First-principles data

(001) Hf1 Pd1 Si1 surface (space group Pnma, orthorhombic), t_film = 7.5 Å by r2SCAN => surface energy 2.52 J/m²
CaNiAl4Si2 (space group P-3m1), (10-10) surface, no spin by r2SCAN => surface energy 1.19 J/m²
(110) Al1 Ru1 Y2 surface (space group Fm-3m, cubic) by r2SCAN => surface energy 1.04 J/m²
(111) fcc Au surface, t_film = 11.8 Å by MS2 => surface energy 1.05 J/m²; vs experiment: Au (fcc, Fm-3m): mean surface energy 1.4 J/m²
(101) tetragonal Zr2Fe surface, t_film = 6.3 Å by r2SCAN => surface energy 1.94 J/m²
(210) rock-salt VH surface (space group Fm-3m, cubic) by r²SCAN+rVV10 => surface energy 1.99 J/m²
brucite (Mg(OH)2), (0001)-oriented surface by r²SCAN+rVV10 => surface energy 0.30 J/m²
(100) rutile GeO2 surface, t_film = 20.1 Å by rigid-ion Morse (force field) => surface energy 2.10 J/m²